2H graphite (carbon) by DFT (LDA) -> unit cell volume (4 atoms) 33.90 Å³
IrCu (P-6m2, no. 187) by PET-MAD-S 1.6 (machine-learned potential) -> unit cell volume 26.38 Å³, number of formula units Z 1